We ran r²SCAN on delafossite copper aluminum oxide [R-3m, No. 166] and found that its unit cell volume (hexagonal axes, Z = 3) is 118.8 Å³ and its volume per atom is 9.901 Å³. When LaMn3N [Pm-3m, No. 221] is calculated with r²SCAN, the unit cell volume (Z = 1) is 76.35 Å³ and the volume per atom is 15.27 Å³. When ZrSe3 (zirconium triselenide) [P21/m, No. 11] is calculated with OFR2, the unit cell volume (Z = 2) is 193.1 Å³. We ran r²SCAN on B2 PdCu [Pm-3m] and found that its unit cell volume is 26.57 Å³ and its number of atoms in the cell is 2. When HfNi2B2 [I4/mmm, No. 139] is calculated with r²SCAN, the unit cell volume is 101.0 Å³, the number of formula units Z is 2 and the volume per atom is 10.10 Å³. We ran BLYP+D3(BJ) on hexagonal sodium antimonide [P63/mmc, No. 194] and found that its unit cell volume is 209.2 Å³ and its number of atoms in the cell is 8. When Mn2Fe2Co3 [I4/mmm, No. 139] is calculated with PET-OMat-S (machine-learned potential), the unit cell volume (14 atoms) is 157.8 Å³. We ran r2SCANh on Ta2AlC MAX phase [P63/mmc] and found that its unit cell volume is 113.8 Å³, its number of atoms in the cell is 8 and its volume per atom is 14.22 Å³. We ran GGA-PBEsol on TbTe2 [P4/nmm, No. 129] and found that its unit cell volume is 169.1 Å³ and its number of atoms in the cell is 6. We ran HSE06+D3(BJ) on SNF [P-421c, No. 114] and found that its unit cell volume is 355.4 Å³ and its number of formula units Z is 8. When AlGeSe [R-3m, No. 166] is calculated with r2SCAN+rVV10, the unit cell volume (hexagonal axes, Z = 6) is 435.8 Å³. When In4Se3 (tetraindium triselenide) [Pnma, No. 62] is calculated with r²SCAN, the unit cell volume is 891.0 Å³ and the number of formula units Z is 4. We ran r²SCAN on K2Pt3Se4 [Fmmm, No. 69] and found that its unit cell volume is 950.7 Å³ and its number of atoms in the cell is 36. When ZnSc2SiO6 [I4/m, No. 87] is calculated with r2SCAN+D3(BJ), the unit cell volume (20 atoms) is 191.8 Å³. We ran GGA-PBEsol on Y2TiMnGa2B [Cm, No. 8] and found that its unit cell volume is 249.2 Å³ and its number of formula units Z is 2. When YCu [Pm-3m] is calculated with MACE-MPA-0 (machine-learned potential), the unit cell volume is 42.69 Å³ and the number of formula units Z is 1. We ran r2SCAN+rVV10 on Rb2PbSnO3 [R3m, No. 160] and found that its unit cell volume (hexagonal axes, Z = 3) is 487.8 Å³ and its volume per atom is 23.23 Å³. We ran r2SCAN+rVV10 on (O2)Al2F8 [C2, No. 5] and found that its unit cell volume is 304.3 Å³ and its number of atoms in the cell is 24. When Ba3Ir(CN)3 [P-6, No. 174] is calculated with r²SCAN, the unit cell volume (Z = 1) is 219.8 Å³. We ran r²SCAN on SrCo4Si2P10 [Pnnm, No. 58] and found that its unit cell volume (34 atoms) is 479.7 Å³. When Nb5C2 [C2/c] is calculated with GGA-PBEsol, the unit cell volume (Z = 4) is 404.5 Å³. We ran r2SCAN+rVV10 on C14H6CrO6S [P-1] and found that its unit cell volume (Z = 2) is 669.2 Å³. We ran GGA-PBE on B2 AuMg [Pm-3m] and found that its unit cell volume is 36.02 Å³, its number of atoms in the cell is 2 and its volume per atom is 18.01 Å³. When NaV2Br6 [C2/m, No. 12] is calculated with r2SCAN+U+rVV10, the unit cell volume (Z = 2) is 482.4 Å³ and the volume per atom is 26.80 Å³.